Au2CuGe in P4/mmm by DFT (r2SCAN) -> zz component of the Cu electric-field-gradient tensor in its principal axis system 1.97 ×10²¹ V/m², Cu-site field-gradient asymmetry parameter 0.00, abs(CQ) for Cu 10.5 MHz, highest-frequency Cu NQR line 5.23 MHz, zz component of the Ge electric-field-gradient tensor in its principal axis system -4.78 ×10²¹ V/m², Ge-site field-gradient asymmetry parameter 0.00
cubic Rh3Sb in Pm-3m, No. 221 by DFT (r2SCAN) -> zz component of the Rh electric-field-gradient tensor in its principal axis system -4.95 ×10²¹ V/m², Rh-site field-gradient asymmetry parameter 0.00, zz component of the Sb electric-field-gradient tensor in its principal axis system 0.00 ×10²¹ V/m²
rhombohedral TaTl3Se3S in R3m, No. 160 by r2SCAN+rVV10 -> zz component of the Se electric-field-gradient tensor in its principal axis system -4.81 ×10²¹ V/m², Se-site field-gradient asymmetry parameter 0.29, zz component of the S electric-field-gradient tensor in its principal axis system -3.06 ×10²¹ V/m², S-site field-gradient asymmetry parameter 0.00, abs(CQ) for S 5.13 MHz, highest-frequency S NQR line 2.56 MHz
cubic PaCsO3 in Pm-3m, No. 221 by DFT (r2SCAN) -> zz component of the Cs electric-field-gradient tensor in its principal axis system 0.00 ×10²¹ V/m², zz component of the Pa electric-field-gradient tensor in its principal axis system 0.00 ×10²¹ V/m², zz component of the O electric-field-gradient tensor in its principal axis system 1.14 ×10²¹ V/m², O-site field-gradient asymmetry parameter 0.00, abs(CQ) for O 0.705 MHz, highest-frequency O NQR line 0.211 MHz
hexagonal Y2CS in P6_3/mmc, No. 194 by DFT (r2SCAN) -> zz component of the Y electric-field-gradient tensor in its principal axis system 0.35 ×10²¹ V/m², Y-site field-gradient asymmetry parameter 0.00, zz component of the C electric-field-gradient tensor in its principal axis system 0.39 ×10²¹ V/m², C-site field-gradient asymmetry parameter 0.00, zz component of the S electric-field-gradient tensor in its principal axis system 1.56 ×10²¹ V/m², S-site field-gradient asymmetry parameter 0.00
Sr2Zn3Ga in Fmmm by DFT (r2SCAN) -> zz component of the Ga electric-field-gradient tensor in its principal axis system 5.03 ×10²¹ V/m², Ga-site field-gradient asymmetry parameter 0.18, abs(CQ) for Ga 20.8 MHz, highest-frequency Ga NQR line 10.4 MHz
monoclinic Sn3Cs2I8 in C2/m, No. 12 by r2SCAN+rVV10 -> zz component of the Cs electric-field-gradient tensor in its principal axis system -5.55 ×10²¹ V/m², Cs-site field-gradient asymmetry parameter 0.19, abs(CQ) for Cs 0.460 MHz, highest-frequency Cs NQR line 0.098 MHz
monoclinic TiAmMnCaO6 in Pc, No. 7 by r2SCAN+U -> zz component of the Ca electric-field-gradient tensor in its principal axis system 2.53 ×10²¹ V/m², Ca-site field-gradient asymmetry parameter 0.89, abs(CQ) for Ca 2.49 MHz, highest-frequency Ca NQR line 0.488 MHz, zz component of the Mn electric-field-gradient tensor in its principal axis system 5.13 ×10²¹ V/m², Mn-site field-gradient asymmetry parameter 0.73
monoclinic CoSrBaO4 in P2_1/m, No. 11 by r2SCAN+U -> zz component of the Ba electric-field-gradient tensor in its principal axis system -8.30 ×10²¹ V/m², Ba-site field-gradient asymmetry parameter 0.27, abs(CQ) for Ba 47.4 MHz, highest-frequency Ba NQR line 24.0 MHz, zz component of the Sr electric-field-gradient tensor in its principal axis system -6.76 ×10²¹ V/m², Sr-site field-gradient asymmetry parameter 0.63
monoclinic NiFeAs4 in P2/m, No. 10 by DFT (r2SCAN) -> zz component of the Fe electric-field-gradient tensor in its principal axis system 7.29 ×10²¹ V/m², Fe-site field-gradient asymmetry parameter 0.86, zz component of the Ni electric-field-gradient tensor in its principal axis system -2.32 ×10²¹ V/m², Ni-site field-gradient asymmetry parameter 0.72, abs(CQ) for Ni 9.09 MHz, highest-frequency Ni NQR line 4.92 MHz
cubic Ca4Cs3F12 in Im-3m, No. 229 by DFT (r2SCAN) -> zz component of the Cs electric-field-gradient tensor in its principal axis system 1.99 ×10²¹ V/m², Cs-site field-gradient asymmetry parameter 0.00, abs(CQ) for Cs 0.165 MHz, highest-frequency Cs NQR line 0.035 MHz, zz component of the Ca electric-field-gradient tensor in its principal axis system 1.08 ×10²¹ V/m², Ca-site field-gradient asymmetry parameter 0.00
monoclinic Tl3NaCs2Cl6 in C2/m, No. 12 by r2SCAN+rVV10 -> zz component of the Cs electric-field-gradient tensor in its principal axis system 3.41 ×10²¹ V/m², Cs-site field-gradient asymmetry parameter 0.51, abs(CQ) for Cs 0.283 MHz, highest-frequency Cs NQR line 0.059 MHz, zz component of the Na electric-field-gradient tensor in its principal axis system 0.60 ×10²¹ V/m², Na-site field-gradient asymmetry parameter 0.46
orthorhombic OsMgO4 in Cmmm, No. 65 by DFT (r2SCAN) -> zz component of the Mg electric-field-gradient tensor in its principal axis system -1.93 ×10²¹ V/m², Mg-site field-gradient asymmetry parameter 0.18, abs(CQ) for Mg 9.29 MHz, highest-frequency Mg NQR line 2.77 MHz
AgPdTe in P4/nmm by DFT (r2SCAN) -> zz component of the Ag electric-field-gradient tensor in its principal axis system -3.06 ×10²¹ V/m², Ag-site field-gradient asymmetry parameter 0.00, zz component of the Pd electric-field-gradient tensor in its principal axis system 2.86 ×10²¹ V/m², Pd-site field-gradient asymmetry parameter 0.00, abs(CQ) for Pd 45.7 MHz, highest-frequency Pd NQR line 13.7 MHz
tetragonal TaTi2Zr in P4/mmm, No. 123 by DFT (r2SCAN) -> zz component of the Zr electric-field-gradient tensor in its principal axis system -5.51 ×10²¹ V/m², Zr-site field-gradient asymmetry parameter 0.00, abs(CQ) for Zr 23.4 MHz, highest-frequency Zr NQR line 7.03 MHz, zz component of the Ti electric-field-gradient tensor in its principal axis system 0.81 ×10²¹ V/m², Ti-site field-gradient asymmetry parameter 0.00
triclinic C26H14Cl2N2O4 in P-1, No. 2 by r2SCAN+rVV10 -> zz component of the N electric-field-gradient tensor in its principal axis system 2.37 ×10²¹ V/m², N-site field-gradient asymmetry parameter 0.82, abs(CQ) for N 1.17 MHz, highest-frequency N NQR line 1.12 MHz, zz component of the Cl electric-field-gradient tensor in its principal axis system 34.5 ×10²¹ V/m², Cl-site field-gradient asymmetry parameter 0.12